Computed values

We ran r2SCAN meta-GGA on Y₂Si₃ in Pnma, No. 62 and found that its net magnetic moment per formula unit is 0.00 μB. We ran r2SCAN meta-GGA on Fe₂CoPd₃ in P4/mmm, No. 123 and found that its total spin moment per formula unit is 9.31 μB. We ran SCAN+rVV10 on EuNiGe₃ in I4mm, No. 107 (remark: other calculations of this phase find no net moment) and found that its total spin moment is 6.82 μB/formula unit. When Ru₄FeIr₄ in I4/mmm, No. 139 is calculated with HSE06 hybrid DFT, the total magnetic moment per formula unit is 1.32 μB. When Fe3ZnC in Pm-3m is calculated with r2SCAN meta-GGA, the total magnetic moment is 6.59 μB per formula unit. When VCu3 in Pm-3m is calculated with HSE06 hybrid DFT (remark: another spin order may be lower), the net moment is 3.90 μB/formula unit. We ran r2SCAN meta-GGA on Ba₂GaTaO₆ in P6₃mc, No. 186 and found that its total magnetic moment is 0.00 μB/formula unit. We ran rev-vdW-DF2 on LiSr₂Ge in R3m, No. 160 (remark: the magnetic order is undecided) and found that its net magnetic moment is 0.51 μB/formula unit.